Calculated properties

r2SCAN+rVV10 predicts that Cs2HgSiTe4 [I-42m] has an E_hull of 6 meV/atom, an E_coh of 2.82 eV atom⁻¹, a density ρ of 5.56 g cm⁻³ and a formation energy E_f calculated with spin–orbit coupling (SOC) of -0.680 eV atom⁻¹.
r²SCAN gives LiAgSc2Se4 [P2/m] an E_hull of 21 meV/atom, an E_coh of 4.36 eV atom⁻¹ and a density ρ of 5.03 g cm⁻³.
r2SCAN+rVV10 gives IGTO glass (In:Ga:Sn = 57:24:19) (remark: a learned potential made the glass; this method failed its lab check; its conductivities tend to be low) an Allen-Feldman thermal conductivity at 600 K of 0.918 W/m·K.
r2SCAN+SOC gives holes in orthorhombic ordered Mg0.75Hg0.25S [Pmn21] a peak τ-scaled power factor σS²/τ at 300 K of 14 ×10¹⁰ W/(m K² s), a peak τ-scaled power factor σS²/τ at 600 K of 31 ×10¹⁰ W/(m K² s) and a peak τ-scaled power factor σS²/τ at 900 K of 39 ×10¹⁰ W/(m K² s).
r²SCAN gives the (331) surface of cubic CaCo4Y [F-43m] a surface formation energy of 1.3 J/m2.
r²SCAN gives CaRhIn [P-62m] an In quadrupolar coupling constant C_Q (absolute value) of 39.9 MHz and a max. NQR freq. (In) of 6.61 MHz.
TASK gives orthorhombic S3TaTe [Ama2] an average DOS within approximately ±0.4 eV of the Fermi level of 0.249 states/eV per atom.
a dielectric-dependent hybrid+SOC gives the junction between Y0.5Bi0.5Al0.5Lu0.5O3 and AgNbO3, coherently strained to (001)-oriented Y0.5Bi0.5Al0.5Lu0.5O3 a valence-band offset (Y0.5Bi0.5Al0.5Lu0.5O3 minus AgNbO3) of 0.206 eV, a calculated band gap E_g of Y0.5Bi0.5Al0.5Lu0.5O3 of 3.995 eV and a calculated band gap E_g of AgNbO3 of 2.268 eV.